Calculated properties

HSE06 hybrid DFT run on Cu₂HgSiS₄ (Pc, no. 7) finished: average nearest-neighbor distance at the 4-coordinate Hg site = 2.547 angstrom